First-principles data

Task: estimate the DFT (r2SCAN) result for GaCr2V2Se8 (Imm2).
Answer: nearest neighbours (Ga–Se) 2.42 Å, nearest neighbours (V–Se) 2.44 Å and nearest neighbours (Cr–Se) 2.47 Å

Task: estimate the DFT (r2SCAN) result for CsRuP2O7 (C2).
Answer: volume 17 Å³/atom

Task: estimate the r2SCAN shifted to the HSE06 gap result for AgAlSi3O8 (P-1).
Answer: refractive index at long wavelengths 1.58, electronic permittivity 2.51, refractive index at 589 nm 1.59, birefringence at long wavelengths 0.013, birefringence at 589 nm 0.014 and Abbe number 73

Q: What does r2SCAN+rVV10 give for Sr3InBi3 (Pnma)?
A: The calculated band gap with spin-orbit coupling is 0.00 eV.

Q: What does DFT (r2SCAN) give for InGaTeO6 (P-31c) (calculated at 300 K)?
A: The cubic forces at classical thermal displacements percent of harmonic is 13, the four phonon percent of heat carrying phonons scattering is 3 and the tunnelling percent of conductivity is 3.

Q: What does r2SCAN+U and HSE06 give for Sr2InWO6 (P21/c)?
A: The highest polar longitudinal frequency is 746 cm-1.

Q: What does HSE06 with spin–orbit coupling give for holes in ordered BaTe0.25Se0.75 (Pmmm)?
A: The highest power factor over relaxation time (300 K) is 9.6 ×10¹⁰ W/(m K² s), the highest power factor over relaxation time (600 K) is 26 ×10¹⁰ W/(m K² s) and the highest power factor over relaxation time (900 K) is 40 ×10¹⁰ W/(m K² s).

Q: What does DFT (r2SCAN) give for Cu2O(AsO4) (Pc)?
A: The shear modulus is 37.6 GPa, the Young's modulus is 96.0 GPa, the Poisson ratio is 0.28, the density is 4.75 g/cm³, the hydrostatic bulk modulus is 67.9 GPa and the universal anisotropy index is 0.37.

Q: What does DFT (r2SCAN) give for the (211) surface of KNbO3 (Pm-3m)?
A: The surface ionization energy is 6.4 eV.

Task: estimate the hybrid DFT (HSE06) result for Cu2InO4 (I41/a).
Answer: formation energy -0.8 eV/atom

Task: estimate the DFT (PBEsol) result for CuAg3Zn2Sn2S8 (P1).
Answer: shear modulus (Hill average) 19.32 GPa, Young's modulus (Hill average) 52.73 GPa, highest zone-centre vibration of the computed cell 353.7 cm⁻¹, energy of mixing from Cu2ZnSnS4 and Ag2ZnSnS4 in the Pmc21 structure 3.980 meV/atom, Poisson's ratio (Hill average) 0.365 and longitudinal speed of sound in a polycrystal 4.321 km/s

Task: estimate the PET-OMat-S (machine-learned potential) result for La2Mn3CoGe4 (C222).
Answer: bulk modulus 85 GPa

Q: What does DFT (r2SCAN) give for HfZrGe (P4/mbm)?
A: The calculated band gap is 0.0 eV.

Task: estimate the r2SCAN with HSE06 band edges result for Cd on Se's site in Cd2OSe (I-42d).
Answer: transition level above valence band (+2/+1) 0.80 eV, transition level below conduction band (+2/+1) 0.03 eV, transition level above valence band (+1/0) 0.83 eV and transition level below conduction band (+1/0) 0.01 eV

Q: What does hybrid DFT (HSE06) give for Pb2NiTeO6 (C2/m)?
A: The largest atomic moment is 1.74 μB, the magnetisation is 0.00 T and the lead of parallel spins over the best other order is -13 meV per magnetic atom.

Q: What does r2SCAN+U give for Ba2CaBi2CuF14 (C2/c)?
A: The field gradient Vzz (Ba) is -8.18 ×10²¹ V/m², the field gradient's asymmetry (Ba) is 0.18, the quadrupole coupling size (Ba) is 46.7 MHz, the highest NQR line (Ba) is 23.5 MHz, the field gradient Vzz (Ca) is -2.62 ×10²¹ V/m² and the field gradient's asymmetry (Ca) is 0.36.

Task: estimate the DFT (r2SCAN) result for CoPt3Ge4 (Pm).
Answer: states at the Fermi level per eV per atom of its element (Co 3d) 0.48, states at the Fermi level per eV per atom of its element (Pt 5d) 0.16, states at the Fermi level per eV per atom of its element (Ge 4s) 0.048 and states at the Fermi level per eV per atom of its element (Ge 4p) 0.15

Q: What does DFT (r2SCAN) give for L12 NbZn3?
A: The electrons per atom (filled shells, Nb 4d) is 5.3, the band centre from the Fermi level (filled shells, Nb 4d) is -1.66 eV, the electrons per atom (filled shells, Zn 3d) is 9.9 and the band centre from the Fermi level (filled shells, Zn 3d) is -7.09 eV.

Q: What does DFT (r2SCAN) give for Rb2ReH9 (P-62m)?
A: The formation energy is -0.3 eV/atom.

Q: What does DFT (r2SCAN) give for Al5C3N (P63mc)?
A: The highest mode slope is 5.5 cm-1/GPa, the highest mode Gruneisen parameter is 1.09, the least Gruneisen parameter of modes from 50 cm-1 is -0.2 and the bulk modulus is 176 GPa.

Q: What does DFT (r2SCAN) give for Zr5Pb3 (P63/mcm)?
A: The mean interband ε2 from 800 to 2500 nm is 26.

Task: estimate the DFT (r2SCAN) result for Li2Cu5S5 (C2).
Answer: formation energy -0.6 eV/atom

Q: What does hybrid DFT (HSE06) give for Fe2AsI (R3m) (6 GPa) (remark: doubtful)?
A: The calculated band gap is 0.0 eV.

Task: estimate the r2SCAN+rVV10 with HSE06 band edges result for BaMg2P2(10-11) covered by rhombohedral GeTe(11-20).
Answer: conduction offset (film less substrate) -0.47 eV